Zr8Pt4Zn3Hg (space group Immm) by r2SCAN => unit cell volume 597.4 Å³, number of atoms in the cell 32
rhombohedral Sc$_{2}$SbSe (space group R$\bar{3}$m, rhombohedral) by AM05+U => unit cell volume (hexagonal axes, 12 atoms) 264.2 Å³